First-principles data

According to r²SCAN+rVV10, AgLaBaBr6 (P-6, #174) has a lowest optical phonon frequency of 16 cm⁻¹, a wavenumber of the highest vibrational mode at the Brillouin zone center with TO–LO splitting of 172 cm⁻¹ and a frequency ω for in-phase motion of silver and its periodic copies of 74 cm⁻¹. According to GGA-PBEsol, magnesium germanium nitride (R3m, #160) has a volume per atom of 12.0 A^3/atom.